Crystal	Space group	Case	Functional	Remark	Result	measured
Y3GeO2	Immm	-	DFT-r2SCAN	-	mass density 5.81 g/cm3	-
Zn4Se3Br2	I-4m2	-	r2SCAN+rVV10	-	mass density 4.96 g/cm3; decomposition energy (negative if stable) 4 meV/atom; cohesive energy 2.86 eV per atom	-
B25C7Cr5Fe63 amorphous alloy	-	-	DFT-r2SCAN	a learned potential made the glass	ρ 7.057 g/cm3; mean coordination number 11.615; average bond length 2.398 angstrom; energy of formation from the elements 0.053 eV per atom	-
IrGe2	Fm-3m	-	r2SCAN+rVV10	-	mass density 10.92 g/cm3; decomposition energy (negative if stable) 59 meV/atom; cohesive energy 5.45 eV per atom; N(EF) 0.38 per eV per atom	-
Pt2Rh3O6	P-3m1	-	r2SCAN+D4	-	mass density 10.30 g/cm3; decomposition energy (negative if stable) 76 meV/atom; N(EF) 0.41 per eV per atom	-
Mg2VB5	Cmcm	-	DFT-r2SCAN	-	mass density 3.46 g/cm3; decomposition energy (negative if stable) 117 meV/atom; cohesive energy 5.16 eV per atom; N(EF) 0.23 per eV per atom	-
Sr2CaAg	Pnma	-	DFT-r2SCAN	-	mass density 3.33 g/cm3; decomposition energy (negative if stable) 13 meV/atom; N(EF) 0.96 per eV per atom	-
amorphous Nb54Ta37Hf9 oxide	-	-	r2SCAN+rVV10	a learned potential made the glass	ρ 5.76 g/cm3	-
Pt4SeS3	P-4m2	-	DFT-r2SCAN	-	mass density 10.24 g/cm3; decomposition energy (negative if stable) 14 meV/atom; cohesive energy 4.76 eV per atom	-
CrAuAl2	P-3m1	-	DFT-r2SCAN	-	mass density 7.63 g/cm3; cohesive energy 3.87 eV per atom; N(EF) 0.284 per eV per atom	-
BN	Fmm2	-	r2SCAN+D4	-	mass density 2.29 g/cm3; decomposition energy (negative if stable) -1225 meV/atom	BN (cubic, zincblende, F-43m): density 3.48 g/cm³ (theoretical density)
Cs8Fe8SnSi15O48	P1	-	r2SCAN+U	-	mass density 3.51 g/cm3; decomposition energy (negative if stable) 20 meV/atom	-
Nb4Cr3Ru	Pmmm	-	DFT-r2SCAN	-	mass density 8.65 g/cm3	-
K3PtHS2O6Cl2	Cmc21	-	DFT-r2SCAN	-	mass density 3.26 g/cm3	-
Cu2ZnSiTe4	Pmn21	-	DFT-r2SCAN	-	mass density 5.71 g/cm3; cohesive energy 3.10 eV per atom	Cu2ZnSiTe4 (tetragonal): density 5.795 g/cm³ (from X-ray cell)
Mg6CdZn	I4/mmm	-	DFT-r2SCAN	-	mass density 3.199 g/cm3; average nearest-neighbor distance 2.997 angstrom; cell length a 4.515 angstrom; length of lattice vector c 16.48 angstrom; mean Cd-site bond distance (CN = 8) 2.937 angstrom	-
MgCoGa	Imma	-	DFT-r2SCAN	-	mass density 5.79 g/cm3; decomposition energy (negative if stable) -18 meV/atom; cohesive energy 3.29 eV per atom; N(EF) 0.38 per eV per atom	-
RbAgTe	Pmma	-	DFT-r2SCAN	-	mass density 4.71 g/cm3; decomposition energy (negative if stable) 54 meV/atom; cohesive energy 2.68 eV per atom	-
pyrochlore neodymium iridate	-	-	DFT-r2SCAN	-	mass density 9.28 g/cm3	-
Ti3Mo4	R-3m	-	DFT-r2SCAN	-	mass density 7.917 g/cm3; average nearest-neighbor distance 2.630 angstrom; cell length a 4.470 angstrom; length of lattice vector c 19.18 angstrom; mean Ti-site bond distance (CN = 14) 2.923 angstrom	-
ZnMnO2	Pna21	-	DFT-r2SCAN	-	mass density 5.10 g/cm3; decomposition energy (negative if stable) 17 meV/atom; cohesive energy 4.35 eV per atom	-
CuMgAuO4	Imma	-	DFT-r2SCAN	elastically unstable	mass density 6.21 g/cm3	-
MnCo2Al8	Cmmm	nonmagnetic calculation	DFT-r2SCAN	-	mass density 3.68 g/cm3; cohesive energy 3.89 eV per atom; N(EF) 0.58 per eV per atom	-
HfTaPtSe6	P3m1	-	r2SCAN+rVV10	-	mass density 8.193 g/cm3; average nearest-neighbor distance 2.590 angstrom; cell length a 3.651 angstrom; length of lattice vector c 18.05 angstrom; mean Ta-site bond distance (CN = 6) 2.625 angstrom	-